DFT results

According to rVV10, LaB₄ [P4/mbm] has a unit-cell volume (20 atoms) of 226.2 Å³.
According to DFT-r2SCAN, Cu₄Ni [I4/m] has a cell volume V of 111.8 Å³ and a number of atoms in the cell of 10.
At the r²SCAN+rVV10 level, Cd(IO3)2 [Aea2] shows a cell volume (36 atoms) of 512.3 Å³ and a volume per atom of 14.23 Å³.
According to DFT-r2SCAN, Cu2Ta4O11 [C2/c] has a unit-cell volume (68 atoms) of 833.7 Å³.
At the DFT-PBEsol level, ZnIn₂O₄ [Cmcm] shows a volume of the conventional unit cell of 326.6 Å³ and a number of formula units Z of 4.
According to BEEF-vdW, CoAgBi₆ [R3̄] has a unit cell volume (hexagonal axes, 24 atoms) of 706.5 Å³.
At the CHGNet 0.3.0 (machine-learned potential) level, TlI [F-43m] shows a unit-cell volume (8 atoms) of 474.5 Å³ and a volume per atom of 59.31 Å³.
According to DFT-r2SCAN, Ti₄Ni₃Ru [P4/mmm] has a unit cell volume (8 atoms) of 109.4 Å³.
According to DFT-PBE, Pd [Fm3̄m] has a cell volume V (4 atoms) of 61.39 Å³ and a volume per atom of 15.35 Å³.
At the DFT-PBEsol level, LaIr2Ga2 [P4/nmm] shows a cell volume of 186.8 Å³ and a number of formula units Z of 2.
According to DFT-PBE, DyCr2C2 [C2/c] has a volume of the unit cell of 241.8 Å³ and a number of atoms in the cell of 20.
According to DFT-r2SCAN, BeZn₃Se₄ [I4̄2m] has a unit cell volume (16 atoms) of 339.4 Å³.
At the r²SCAN+D3(BJ) level, CuAg₃Cl₄ [P4̄3m] shows a unit cell volume (8 atoms) of 194.4 Å³.
According to MS0, MgBeGe₂P₄ [I4̄] has a volume of the unit cell of 313.8 Å³ and a number of atoms in the cell of 16.
According to r²SCAN+rVV10, Ba₂TbO₃I [P4/nmm] has a unit cell volume (Z = 2) of 318.9 Å³ and a volume per atom of 22.78 Å³.
According to PBE+D3(BJ), AgAlS₂ [P3m1] has a cell volume V (Z = 1) of 72.70 Å³.